DFT results

| formula | space group | system | functional | remark | relative energy vs. the run started from ferromagnetic order [meV per Fe atom] |
|---|---|---|---|---|---|
| Zr2Fe2GeSb | I-42d | spins alternating (001) planes | LAK | doubtful: it includes the strain energy of another functional's geometry | 26.93 |